MnSe (space group #194), at 4 GPa by r2SCAN (remark: not the ground state; doubtful: it relaxed to a cell whose proportions differ from the given one's by over 8%) -> lowest zone-centre optic mode frequency (negative when imaginary) 50.98 cm^-1
Rb$_2$PtSe$_2$ (space group #71) by PBEsol -> lowest zone-centre optic mode frequency (negative when imaginary) 53.85 cm^-1, average κ$_L$ at 300 K 2.126 W/(m·K), lattice thermal conductivity (κ$_{xx}$ + κ$_{yy}$ + κ$_{zz}$)/3 at 300 K with one isotope per element 2.160 W/(m·K)
MoSSe, 2D slab, +4.8% biaxial strain in its plane by GFN1-xTB (tight binding) -> lowest zone-centre optic mode frequency (negative when imaginary) 88.58 cm^-1
ZnIn$_2$ (space group #225) by PBEsol -> lowest zone-centre optic mode frequency (negative when imaginary) 102.8 cm^-1, electron MFP at 300 K 11.41 nm
BaScGeH (space group P-6m2) by PBEsol -> lowest zone-centre optic mode frequency (negative when imaginary) 95.34 cm^-1
PdAuSnSb (space group P3m1) by r2SCAN -> lowest zone-centre optic mode frequency (negative when imaginary) 61.90 cm^-1
K2MoO4 (space group Fd-3m) by PBEsol -> lowest zone-centre optic mode frequency (negative when imaginary) 60.47 cm^-1, average κ$_L$ at 300 K 1.421 W/(m·K), lattice thermal conductivity (κ$_{xx}$ + κ$_{yy}$ + κ$_{zz}$)/3 at 300 K with one isotope per element 1.430 W/(m·K)
BaSr$_2$Ti$_3$O$_9$ (space group #164), +2.25% biaxial strain in the (0001) plane by PBEsol -> lowest zone-centre optic mode frequency (negative when imaginary) -181.9 cm^-1, ⟨ε$_∞$⟩ 6.586, static refractive index n(0) averaged over directions 2.566
ordered Mg$_{0.5}$Zn$_{0.5}$Se (space group #166), +3.38% shear strain between [11-20] and [0001] by PBEsol -> lowest zone-centre optic mode frequency (negative when imaginary) 53.65 cm^-1
TaMoC2 (space group P-3m1) by SevenNet-0 (machine-learned potential) -> lowest zone-centre optic mode frequency (negative when imaginary) 72.58 cm^-1
Al$_3$PAs$_2$ (space group #44), -1.5% uniaxial strain along [010], other dimensions held by PBEsol -> lowest zone-centre optic mode frequency (negative when imaginary) 89.97 cm^-1, ⟨ε$_∞$⟩ 9.072, static refractive index n(0) averaged over directions 3.012
2H-Si, +2.25% shear strain between [1-100] and [11-20] by WC -> lowest zone-centre optic mode frequency (negative when imaginary) 89.67 cm^-1